At the GGA-PBEsol level, SrAgAuSiTe3Se in P1 shows a unit cell volume (8 atoms) of 228.4 Å³.

At the HSE03 level, NbNi5 in Cmmm shows a cell volume V of 137.9 Å³ and a number of atoms in the cell of 12.

At the r²SCAN level, CaLa3Pt2Si2 in #1 shows a cell volume (16 atoms) of 407.6 Å³.

According to rev-vdW-DF2, CdCl2-type nickel iodide (remark: not the ground state) has a unit cell volume (hexagonal axes) of 260.1 Å³ and a number of atoms in the cell of 9.

According to revPBE, Pb3SSeTe in Imm2 has a unit cell volume (12 atoms) of 382.8 Å³ and a volume per atom of 31.90 Å³.

According to r²SCAN, MgCd2Se3 in #9 has a unit-cell volume (Z = 4) of 670.6 Å³.

According to r²SCAN, ordered Sn0.25Ge0.5Si0.25O2 in #35 has a unit cell volume (24 atoms) of 229.7 Å³.

According to GAM, Co3Pd in #71 has a unit cell volume of 99.86 Å³ and a number of formula units Z of 2.

At the GGA-PBE level, SrNi6B4 in P-3m1 shows a volume of the unit cell (11 atoms) of 134.4 Å³.

According to GGA-PBEsol, ZrV4Hf in #216 has a volume of the unit cell of 378.8 Å³ and a number of formula units Z of 4.

At the rev-vdW-DF2 level, α-germanium monosulfide shows a conventional cell volume of 167.2 Å³ and a number of formula units Z of 4.

At the MACE-MPA-0+D3(BJ) (machine-learned potential) level, Ge2AsPSe2 in P-1 shows a unit cell volume of 282.0 Å³ and a number of atoms in the cell of 12.